Computed values

- VTa2B6 [P6/mmm]: r²SCAN calculated band gap with SOC 0.00 eV
- ZnNi6Sb [P-6m2]: r²SCAN calculated band gap with SOC 0.00 eV
- BiLa4SbAs2 [P2/m]: HSE calculated band gap with SOC 0.00 eV
- Tl5I5Cl [C2/m]: r2SCAN+rVV10 calculated band gap with SOC 0.00 eV
- Pd12Mn3Te [P4/mmm]: r²SCAN calculated band gap with SOC 0.00 eV
- Ti3Ta2Nb2 [C2/m]: r²SCAN calculated band gap with SOC 0.00 eV
- AuTaZr2 [Pmmm]: r²SCAN calculated band gap with SOC 0.00 eV
- Fe6Co5Ir [Immm]: r²SCAN calculated band gap with SOC 0.00 eV
- Sn2SbSe [P4mm]: r2SCAN+rVV10 calculated band gap with SOC 0.00 eV
- Ge3As2Te6 [R3m]: HSE calculated band gap with SOC 0.00 eV
- BaAu2Ge2 [P4/nmm]: r²SCAN calculated band gap with SOC 0.00 eV
- Bi5Rh3La2 [Cmc21]: HSE calculated band gap with SOC 0.00 eV
- Sn3Ru4Ti [I4/mmm]: HSE calculated band gap with SOC 0.00 eV
- InPd4Sb12 [Im-3]: r2SCAN+rVV10 calculated band gap with SOC 0.00 eV
- LaPtBi (lanthanum platinum bismuthide) [P63mc]: HSE calculated band gap with SOC 0.00 eV
- SnRh2LaP [P4/nmm]: HSE calculated band gap with SOC 0.00 eV
- IrNi [Pmma]: r²SCAN calculated band gap with SOC 0.00 eV
- W2C [P-31m]: r²SCAN calculated band gap with SOC 0.00 eV [measured: W2C (hexagonal): band gap = 0 eV (a metal, no gap)]
- In5AuLa [P4/mmm]: r²SCAN calculated band gap with SOC 0.00 eV
- SnLa12Ge4S28 [P1]: HSE calculated band gap with SOC 2.36 eV
- ordered CsBa0.25Ca0.75F3 [Im-3m]: HSE calculated band gap with SOC 8.56 eV
- La0.125Y0.875VO4 [I41/amd], random substitutional alloy: HSE calculated band gap with SOC 4.50 eV, calculated bowing constant of the band gap 0.10 eV
- BiHg2KRbSb [P3m1]: HSE calculated band gap with SOC 0.00 eV
- Al4Au3Y2Si [P-4m2]: r²SCAN calculated band gap with SOC 0.00 eV